Computed values

crystal  space group  method  result
Zn3S2Se  No. 156  PW91  unit cell volume (6 atoms) 129.5 Å³
BeO  F-43m  SevenNet-0+D3(BJ) (machine-learned potential)  unit cell volume (8 atoms) 54.66 Å³